compound & symmetry & method & result \\
\hline
film of C2/m Gd$_{3}$BiO$_{3}$(20$\bar{1}$) on C2/c CaAl$_{4}$O$_{7}$(110) & - & r2SCAN+rVV10 & work of separation (WoS) 1.64 J/m2; smallest cross-interface atomic separation 2.26 angstrom; dipole-induced potential shift at the interface 1.48 eV \\
tetragonal Ru$_{3}$VSi$_{2}$ & No. 123 & r2SCAN & bulk modulus B 273 GPa \\